Calculated properties

We ran r2SCAN+DMFT at 600 K on Ba2VSi2O8 (P4bm) (double counting: following, kelvin: 600) and found that its magnetic-ion character at the poorer band edge in DMFT, set to 0 if gapless or if a wide band determines the gap is 68 %.
We ran r2SCAN+DMFT at 600 K with a fixed double counting on Ge3Nb2Ti3 (#193) (double counting: fixed, bands: r2scan, kelvin: 600) and found that its magnetic-ion character at the poorer band edge in DMFT, set to 0 if gapless or if a wide band determines the gap is 0.00 %.
When cubic O3RuSr (double counting: following, bands: pbesol, kelvin: 600) is calculated with PBEsol+DMFT at 600 K with no U on the anions, the magnetic-ion character at the poorer band edge in DMFT, set to 0 if gapless or if a wide band determines the gap is 0.00 %.
When Ru2VSi (Fm-3m) (double counting: fixed, bands: pbesol, kelvin: 600) is calculated with PBEsol+DMFT at 600 K with a fixed double counting, the magnetic-ion character at the poorer band edge in DMFT, set to 0 if gapless or if a wide band determines the gap is 0.00 %.
When AlLa3NiSe7 (#173) (double counting: fixed, bands: pbesol, kelvin: 600) is calculated with PBEsol+DMFT at 600 K with a fixed double counting, the magnetic-ion character at the poorer band edge in DMFT, set to 0 if gapless or if a wide band determines the gap is 0.00 %.
We ran PBEsol+DMFT at 600 K with a fixed double counting on Fe6NiPt (Fm-3m) (double counting: fixed, bands: pbesol, kelvin: 600) and found that its magnetic-ion character at the poorer band edge in DMFT, set to 0 if gapless or if a wide band determines the gap is 0.00 % and its mean persistent Fe moment (DMFT) is 2.04 μB.
When Ca2N4TiV (#99) (double counting: following, bands: r2scan, kelvin: 600) is calculated with r2SCAN+DMFT at 600 K, the magnetic-ion character at the poorer band edge in DMFT, set to 0 if gapless or if a wide band determines the gap is 0.00 %.
We ran PBEsol+DMFT at 600 K on Y3NiAlS7 (P63) (double counting: following, bands: pbesol, kelvin: 600) and found that its magnetic-ion character at the poorer band edge in DMFT, set to 0 if gapless or if a wide band determines the gap is 27 %.